Computed values

According to r²SCAN, triclinic ordered Ga0.5Al1.5S3 (P1) has a unit cell volume of 219.2 Å³, a number of atoms in the cell of 10 and a volume per atom of 21.92 Å³.
According to r²SCAN, stannite-type copper magnesium tin sulfide has a unit-cell volume (Z = 2) of 329.8 Å³.
At the PBEsol level, orthorhombic CsLaCdTe3 (Cmcm) shows a unit-cell volume (24 atoms) of 926.7 Å³ and a volume per atom of 38.61 Å³.
At the PW91 level, indium(III) nitride (InN) shows a conventional cell volume of 64.27 Å³ and a number of formula units Z of 2.
According to r²SCAN, HfNbTi2C4 (P2/m) has a unit cell volume (8 atoms) of 88.04 Å³.
At the revPBE+D3 level, orthorhombic LaPt (Cmcm) shows a unit cell volume (Z = 4) of 193.4 Å³ and a volume per atom of 24.18 Å³.
At the AM05 level, SrPdSn3 (I4mm) shows a unit cell volume (Z = 2) of 257.5 Å³.
According to r²SCAN, rhombohedral Rb4SnP2 (R-3m) has a cell volume (hexagonal axes, 21 atoms) of 869.4 Å³.
According to PBEsol, rhombohedral VNb2C2 (R-3m) has a unit-cell volume (hexagonal axes) of 176.4 Å³ and a number of atoms in the cell of 15.
At the rev-vdW-DF2 level, tetragonal CsRbCd2P2 (P4mm) shows a conventional cell volume of 174.4 Å³ and a number of atoms in the cell of 6.
At the r²SCAN level, SrLa9Al2N8 (P4mm) shows a unit cell volume (Z = 1) of 409.4 Å³ and a volume per atom of 20.47 Å³.
At the r²SCAN level, tetragonal BaCa2P2 (I4/mmm) shows a unit cell volume (10 atoms) of 303.9 Å³ and a volume per atom of 30.39 Å³.
According to SevenNet-0 (machine-learned potential), TaNbO5 (Pm) has a unit cell volume (Z = 1) of 99.98 Å³.
At the PET-OMat-S+D3(BJ) (machine-learned potential) level, cubic carbon ditelluride (CTe2) (Pa-3) shows a cell volume V (12 atoms) of 404.0 Å³.
According to HSE06, trigonal lead metaantimonate (PbSb2O6) (P-31m) has a volume of the unit cell (9 atoms) of 133.0 Å³ and a volume per atom of 14.78 Å³.
At the r²SCAN level, orthorhombic LaYSn2O7 (Imma) shows a cell volume of 589.6 Å³, a number of formula units Z of 4 and a volume per atom of 13.40 Å³.
According to MACE-MPA-0 (machine-learned potential), tetragonal MgCo2Sn (P4/mmm) has a volume of the conventional unit cell (4 atoms) of 56.78 Å³ and a volume per atom of 14.19 Å³.
At the r²SCAN+rVV10 level, orthorhombic KBaAsO4 (Pnma) shows a cell volume of 463.1 Å³ and a number of atoms in the cell of 28.
At the BEEF-vdW level, tetragonal AuGaS2 (I-42d) shows a unit cell volume of 357.0 Å³ and a number of atoms in the cell of 16.
At the r²SCAN level, V3IrN (Pm-3m) shows a cell volume of 59.00 Å³ and a number of atoms in the cell of 5.
According to r²SCAN, tetragonal Ca4AsS2Cl (I4/mmm) has a conventional cell volume (16 atoms) of 389.8 Å³.
At the r²SCAN level, monoclinic KTlGe2O6 (C2/c) shows a cell volume V (40 atoms) of 558.8 Å³.
According to r²SCANh, triclinic Ag16Zn8HfSi7O32 (P1) has a unit cell volume (64 atoms) of 842.9 Å³.
According to r²SCAN, Ta2NbIr3Ga3 (Amm2) has a cell volume of 278.5 Å³, a number of atoms in the cell of 18 and a volume per atom of 15.47 Å³.